| compound | symmetry | functional | result |
|---|---|---|---|
| LiCdCoF₆ (lithium cadmium cobalt fluoride) | #15 | r²SCAN+U | V_zz at the Li nucleus -0.04 ×10²¹ V/m²; η of the EFG at Li 0.24; magnitude of the Li quadrupole coupling constant 0.039 MHz; highest nuclear quadrupole resonance frequency of lithium 0.020 MHz; V_zz at the Cd nucleus -2.54 ×10²¹ V/m²; η of the EFG at Cd 0.43 |
| Ti-Pd-Cu compound TiPdCu | #62 | r2SCAN meta-GGA | V_zz at the Ti nucleus 1.34 ×10²¹ V/m²; η of the EFG at Ti 0.94; magnitude of the Ti quadrupole coupling constant 8.02 MHz; highest nuclear quadrupole resonance frequency of titanium 1.56 MHz; V_zz at the Pd nucleus -6.00 ×10²¹ V/m²; η of the EFG at Pd 0.33 |
| Re₂P (rhenium phosphide) | #62 | r2SCAN meta-GGA | V_zz at the P nucleus -4.41 ×10²¹ V/m²; η of the EFG at P 0.74 |
| CaSeF₆ | #148 | r2SCAN meta-GGA | V_zz at the Ca nucleus -0.59 ×10²¹ V/m²; η of the EFG at Ca 0.00; magnitude of the Ca quadrupole coupling constant 0.585 MHz; highest nuclear quadrupole resonance frequency of calcium 0.125 MHz; V_zz at the Se nucleus -0.49 ×10²¹ V/m²; η of the EFG at Se 0.00 |
| Na(O₂)₂ | #127 | r2SCAN meta-GGA | V_zz at the Na nucleus 0.83 ×10²¹ V/m²; η of the EFG at Na 0.13; magnitude of the Na quadrupole coupling constant 2.08 MHz; highest nuclear quadrupole resonance frequency of sodium 1.04 MHz; V_zz at the O nucleus 19.2 ×10²¹ V/m²; η of the EFG at O 0.78 |
| BiMnInO₆ (bismuth manganese indium oxide) | #163 | r²SCAN+U | V_zz at the O nucleus -11.6 ×10²¹ V/m²; η of the EFG at O 0.20; magnitude of the O quadrupole coupling constant 7.16 MHz; highest nuclear quadrupole resonance frequency of oxygen 2.13 MHz |
| BaAuScSe₂S | #63 | r2SCAN meta-GGA | V_zz at the Ba nucleus 3.46 ×10²¹ V/m²; η of the EFG at Ba 0.60; magnitude of the Ba quadrupole coupling constant 19.8 MHz; highest nuclear quadrupole resonance frequency of barium 10.4 MHz; V_zz at the Sc nucleus 1.66 ×10²¹ V/m²; η of the EFG at Sc 0.20 |
| La3Cu9Zn2 | Immm | r2SCAN meta-GGA | V_zz at the Zn nucleus 4.40 ×10²¹ V/m²; η of the EFG at Zn 0.20; magnitude of the Zn quadrupole coupling constant 13.0 MHz; highest nuclear quadrupole resonance frequency of zinc 3.87 MHz |
| L12 Fe3Al | Pm-3m | r2SCAN meta-GGA | V_zz at the Fe nucleus -5.13 ×10²¹ V/m²; η of the EFG at Fe 0.00; V_zz at the Al nucleus 0.00 ×10²¹ V/m² |
| Mg-Ru-Ga compound Mg₂RuGa₃ | #194 | r2SCAN meta-GGA | V_zz at the Mg nucleus 1.25 ×10²¹ V/m²; η of the EFG at Mg 0.00; magnitude of the Mg quadrupole coupling constant 6.02 MHz; highest nuclear quadrupole resonance frequency of magnesium 1.81 MHz; V_zz at the Ru nucleus -2.30 ×10²¹ V/m²; η of the EFG at Ru 0.00 |
| GdCoSi (gadolinium cobalt silicide) | #129 | r2SCAN meta-GGA | V_zz at the Gd nucleus 1.93 ×10²¹ V/m²; η of the EFG at Gd 0.00; magnitude of the Gd quadrupole coupling constant 59.2 MHz; highest nuclear quadrupole resonance frequency of gadolinium 29.6 MHz; V_zz at the Co nucleus -5.06 ×10²¹ V/m²; η of the EFG at Co 0.00 |
| C₁₂H₁₂ClNO₂S₃ | #2 | r²SCAN+rVV10 | V_zz at the N nucleus -4.79 ×10²¹ V/m²; η of the EFG at N 0.63; magnitude of the N quadrupole coupling constant 2.37 MHz; highest nuclear quadrupole resonance frequency of nitrogen 2.15 MHz; V_zz at the Cl nucleus 34.3 ×10²¹ V/m²; η of the EFG at Cl 0.15 |
| La2NiO4 | I4/mmm | r²SCAN+U | V_zz at the La nucleus -15.8 ×10²¹ V/m²; η of the EFG at La 0.00; magnitude of the La quadrupole coupling constant 78.6 MHz; highest nuclear quadrupole resonance frequency of lanthanum 16.9 MHz; V_zz at the Ni nucleus 10.7 ×10²¹ V/m²; η of the EFG at Ni 0.00 |
| Sc₄GeCl₆ | #55 | r²SCAN+rVV10 | V_zz at the Ge nucleus -2.11 ×10²¹ V/m²; η of the EFG at Ge 0.85; magnitude of the Ge quadrupole coupling constant 10.0 MHz; highest nuclear quadrupole resonance frequency of germanium 1.56 MHz |
| C₁₀H₈Br₂CdI₂N₂ | #14 | r²SCAN+rVV10 | V_zz at the I nucleus -21.4 ×10²¹ V/m²; η of the EFG at I 0.14; magnitude of the I quadrupole coupling constant 357 MHz; highest nuclear quadrupole resonance frequency of iodine 107 MHz; V_zz at the Br nucleus 76.8 ×10²¹ V/m²; η of the EFG at Br 0.07 |
| CsTmZnTe3 | Cmcm | r²SCAN+rVV10 | V_zz at the Cs nucleus 4.05 ×10²¹ V/m²; η of the EFG at Cs 0.34; magnitude of the Cs quadrupole coupling constant 0.336 MHz; highest nuclear quadrupole resonance frequency of cesium 0.071 MHz; V_zz at the Zn nucleus -2.60 ×10²¹ V/m²; η of the EFG at Zn 0.58 |